Simulation summary

Task: estimate the r²SCAN+rVV10 result for D8m W5Si3.
Answer: net moment 0.00 μB per formula unit

Task: estimate the DFT-r2SCAN result for orthorhombic Zr3TlS (space group Cmcm, #63).
Answer: total spin moment 0.00 μB/formula unit

Task: estimate the DFT-PBE result for cubic RuCoNiAl (space group F-43m, #216) (remark: another spin order may be lower).
Answer: net magnetic moment 2.08 μB/formula unit

Task: estimate the DFT-r2SCAN result for orthorhombic La3Ru4Fe4B6 (space group Fmm2, #42) (remark: another spin order may be lower).
Answer: net moment 3.48 μB/formula unit

Q: What does DFT-r2SCAN give for tetragonal Y4SiSe3 (space group I4/mmm, #139)?
A: The total spin moment is 0.00 μB/formula unit.

Q: What does DFT-r2SCAN give for NaTaN2 (space group P-62m)?
A: The net moment is 0.00 μB/formula unit.

Task: estimate the r²SCAN+rVV10 result for In5Sn2Bi5 (space group C2/m).
Answer: magnetic moment 0.00 μB/formula unit

Task: estimate the MGGAC result for tetragonal BaCo6As2 (space group P4/mmm, #123) (remark: another spin order may be lower).
Answer: net moment 10.26 μB/formula unit

Task: estimate the DFT-r2SCAN result for orthorhombic Fe3Pd13 (space group Amm2, #38).
Answer: net magnetic moment 14.42 μB per formula unit

Task: estimate the DFT-r2SCAN result for beta-B2O3.
Answer: magnetic moment 0.00 μB/formula unit

Q: What does DFT-r2SCAN give for tetragonal Tc4AlSi3 (space group I4/mmm, #139)?
A: The net magnetic moment is 0.00 μB per formula unit.

Q: What does DFT-r2SCAN give for monoclinic IrO2F (space group C2/c, #15)?
A: The total spin moment is 0.00 μB/formula unit.

Q: What does DFT-PBE give for trigonal Cr2Si (space group P-3m1, #164) (remark: doubtful)?
A: The magnetic moment per formula unit is 1.88 μB.

Task: estimate the DFT-r2SCAN result for monoclinic VRuP2 (space group P21/m, #11).
Answer: net magnetic moment per formula unit 0.00 μB

Q: What does DFT-r2SCAN give for TaCrMoC3 (space group P3m1) (remark: another spin order may be lower)?
A: The magnetic moment is 2.06 μB per formula unit.

Task: estimate the DFT-PBEsol result for K2FeF5 (space group P4/mmm).
Answer: net magnetic moment per formula unit 0.00 μB